Computed values

Compound & Symmetry & Theory & Density [g/cm³] & Energy above competing phases [meV/atom] & Cohesive energy [eV/atom] \\
\hline
BiSn2Se3Br & No. 8 & r2SCAN+rVV10 & 5.86 & 56 & 3.21 \\